First-principles data

ThHTeI (R3m, #160); r2SCAN+rVV10; relaxation strain of the exfoliated layer 0.0 %; interlayer spacing in the crystal 7.56 Å; closest atomic contact between neighboring layers 4.12 Å
MoWMg₂O₆ (P2₁/c, #14); r2SCAN+U; tungsten site moment 0.50 μB; molybdenum site moment 1.73 μB
SnPt₅Si (P4/mmm, #123); DFT-r2SCAN; Si 3p electron count per atom (filled states) 2.9; Si 3p-band center vs. E_F (occupied states) -5.21 eV
Sc4Ir3 (R-3m), (0001) surface, 21.9 Å film; HSE12s; work function Φ 2.9 eV
Co₃Y₂Si (R-3m, #166); DFT-r2SCAN; free-carrier plasma energy without interband screening 3.19 eV; minimum principal-axis bare plasma energy ħω_p,min 2.74 eV; energy of the lowest-lying plasmon 15.83 eV; quasi-static Q_LSPR (−ε_1/ε_2) at 633 nm 0.13; solar-weighted absorptance of an optically thick sample 41 %; daylight transmission at 10 nm thickness 26 %
Zn₄Hg₄SeSTe₆ (P1, #1), under biaxial strain of +1.2% in the (001) plane; DFT-PBEsol; total energy per atom referenced to zero strain 1.945 meV atom⁻¹; average in-plane normal stress (+ tensile, − compressive) 0.930 GPa
Pnma SrCaSi(001)/P6₃/mmc MoTe₂(0001) interface; r2SCAN+rVV10; interfacial work of separation 0.63 J m⁻²; closest atomic contact across the interface 3.25 Å; interface dipole barrier -1.73 eV
Sn₂Ag₂La (100) surface (I4/mmm, #139), 6.8 Å thick; DFT-PBEsol; surface energy 1.1 J m⁻²
Ir₂MnHf (Pmmm, #47); DFT-r2SCAN; ρλ figure of merit along the worst transport axis 29.6 ×10⁻¹⁶ Ω m²
Os₃Pt gate electrode on amorphous ZrO₂; r2SCAN with HSE06 band edges (remark: a learned potential made the glass; doubtful); p-type Schottky barrier height 3.313 eV
Cu₃V₂ (I4/mmm, #139), constrained to the V₂Co₃ lattice; DFT-PBEsol; softest optical mode frequency at q = 0 (negative if unstable) 144.3 cm⁻¹
Na₄OCl₂ (I4/mmm, #139); WC; computed VBM–CBM gap 2.2 eV